HSE run on Mg-Au-Al compound Mg₂Au₂Al in C2/m, monoclinic finished: density of states within about 0.4 eV of the Fermi energy = 0.252 states/eV per atom, ω_max(Γ) of the simulation cell = 353.1 cm-1
r2SCAN+rVV10 run on Cs2ThI8 in C2/m finished: magnitude of the Th quadrupole coupling constant = 544 MHz, frequency of the uppermost Th NQR line = 152 MHz
r2SCAN+U and HSE06 run on magnesium vanadium oxide (MgV₃O₆) in P1, triclinic finished: effective e_33 along the optimum direction = 1.10 C/m², maximum longitudinal piezoelectric strain constant = 22.4 pC/N, largest piezoelectric shear constant d = 26.8 pC/N, absolute value of the hydrostatic piezoelectric modulus d_h = 16.2 pC/N, highest longitudinal piezoelectric coefficient g = 177 mV m/N, largest electromechanical coupling k_t² = 12.2 %
r²SCAN run on Ba8PdAu2Zn in P2/m finished: electric field gradient V_zz at Pd = -2.78 ×10²¹ V/m², magnitude of the Pd quadrupole coupling constant = 44.4 MHz, frequency of the uppermost Pd NQR line = 13.0 MHz, electric field gradient V_zz at Zn = 1.82 ×10²¹ V/m²
CAM-B3LYP+SOC run on ordered Ba₀.₂₅Ca₀.₇₅O in P4/mmm, tetragonal finished: minimum optical phonon frequency ω_min at the Γ point (imaginary modes negative) = -165.9 cm-1
r2SCAN+rVV10 run on RbLiPuCl5 in C2/c finished: saturation magnetisation μ_0M_s = 0.24 T
r²SCAN run on Ba₂CuTeO₆ in I4/mmm, tetragonal finished: centroid of the Ba-projected phonon DOS = 112 cm-1, centroid of the Cu-projected phonon DOS = 184 cm-1, centroid of the Te-projected phonon DOS = 251 cm-1, centroid of the O-projected phonon DOS = 379 cm-1
r2SCAN+rVV10 run on SrCuCrTe3 in Cmcm finished: D(E_F) = 0.17 per eV per atom